According to r²SCAN+rVV10, C8H5NO5 (space group P2_1/c) has a V/N of 9.6 Å^3/atom.

According to r²SCAN+rVV10, Bi4S7Sb (space group Cm) has a D_calc of 6.44 g cm⁻³.

According to r²SCAN+U, ZnNpF6·3H2O (space group C2/c) has an energy above the convex hull of 0.0 meV atom⁻¹ and a D_calc of 4.72 g cm⁻³.

At the DFT-r2SCAN level, Fe2Ga3Mn4(01-12) (space group P-3m1) shows a specific surface energy of 1.49 J/m2.

According to DFT-r2SCAN, YZnSbO (space group P4/nmm) has a Frohlich constant for electrons of 1.22, an electron polaron binding energy of 39 meV, a m*_pol (electron) of 1.1 m₀, a Fröhlich coupling constant α for holes of 0.924, a hole polaron binding energy of 30 meV and a polaron-renormalized hole effective mass of 0.41 m₀.

At the r²SCAN shifted to the HSE06 gap+SOC level, K3O9U2Y (space group P-3m1) shows a long-wavelength index of refraction of 1.97, an optical permittivity ε_opt of 3.89, a 589 nm refractive index of 2.03, a long-wavelength Δn of 0.006, a birefringence at a wavelength of 589 nm of 0.008 and a V_d of 23.

At the DFT-r2SCAN level, GeNi6S2 (space group I4mm) shows an electron occupation of the 3p subshell per sulfur atom of 4.6 and a mean energy of the filled sulfur 3p states measured from the Fermi level of -5.70 eV.

According to r²SCAN+rVV10, MnMoS4 (space group Cmm2) has an electron effective mass parallel to the layers of 0.98 m₀, a m_e* (DOS) of 1.6 m₀, a 300 K effective density of conduction-band states N_C of 5.3e+19 cm⁻³, a gap to the next-higher conduction band in the same spin channel of 0.09 eV, a hole effective mass m_h* of 1.2 m₀ and an intralayer hole effective mass of 1.4 m₀.